Calculated properties

Calculations on Li4HCl3 (Pm-3m) with DFT-PBE (remark: doubtful: the cell and its end members may not have kept one structure) yield a formation energy referenced to the Fm3̄m phases of LiCl and LiH of 75.17 meV atom⁻¹.
With PBE+D3(BJ), we obtain for cubic Li₄H₃Cl (Pm3̄m) (remark: doubtful: it includes the strain energy of another functional's geometry) a formation energy referenced to the Fm3̄m phases of LiCl and LiH of 154.5 meV atom⁻¹.